Computed values

Crystal; Space group; System; Method; Result
Ta6O; C2/m; +2.4% biaxial strain in the (001) plane, other dimensions held; SevenNet-0 (machine-learned potential); lowest optical phonon frequency at Γ (imaginary shown as negative) 40.17 1/cm
Cs2KGaI4; No. 10; -; r2SCAN+rVV10; "electron effective mass along the b axis 0.32 m0; effective mass of electrons at an angle of 14° to [101] 0.78 m0; effective mass of electrons at an angle of 12° to [10−1] 3.4 m0"